{"formula": "Sr3TeS2", "sg": "P-3m1", "xc": "r2SCAN+rVV10", "rms displacement at 298 K (Sr, c) [Å]": 0.097, "rms displacement at 298 K (Sr, perpendicular to c) [Å]": 0.097, "rms displacement at 298 K (Te, c) [Å]": 0.093, "rms displacement at 298 K (Te, perpendicular to c) [Å]": 0.097, "rms displacement at 298 K (S, c) [Å]": 0.098, "rms displacement at 298 K (S, perpendicular to c) [Å]": 0.096}